## Am3Bi (#194)
r²SCAN+rVV10 results
μ_Am: 6.90 μ_B
μ_Bi: -0.18 μ_B

## ErBi2O4Cl (#123), vacant bismuth site
r²SCAN with HSE06 band edges results
remark: further charges may be stable; 4f levels left out
(2-/3-) triple acceptor level above the valence band: 1.13 eV
(2-/3-) triple acceptor level below the conduction band: 1.32 eV

## MnCoZrSi2 (#119)
SOGGA results
volume: 14 Å3/atom

## Ca2Pt3Sb (#166)
r²SCAN results
stiffness coefficient c11: 204 GPa
stiffness coefficient c12: 70.8 GPa
stiffness coefficient c13: 85.7 GPa
stiffness coefficient c33: 214 GPa
stiffness coefficient c44: 40.6 GPa
stiffness coefficient c14: 7.6 GPa

## MnTiF6 (P-1)
r²SCAN results
volume: 14 Å3/atom

## ordered Sn0.4Si0.6 (#160)
r²SCAN results
DOS within ~0.2 eV of EF: 0.018 states/eV per atom

## BaAu2Al2 (#15)
r²SCAN results
volume: 25 Å3/atom

## Ca2Zn16Al(10-11) (#160)
r²SCAN results
r²SCAN adsorption energy E_ads of molecularly adsorbed N2: -0.28 eV